At the r2SCAN level, a CuNbSi2(113) slab (P4/nmm, tetragonal) shows a γ_surf of 2.10 J m⁻².

At the r2SCAN level, Pr3Si2O7Cl3 (P21) (remark: signs depend on the cell's orientation) shows a piezoelectric coefficient e34 of -0.35 C/m2 and a piezoelectric coefficient e36 of -0.16 C/m2.

According to r²SCAN+rVV10, Ge42Sb23Se35 glass (remark: a learned potential made the glass) has a mass per unit volume of 5.16 g/cm^3.

According to r2SCAN, Pd2RbCs3H4 (Amm2, orthorhombic) has a computed direct band gap of 1.404 eV.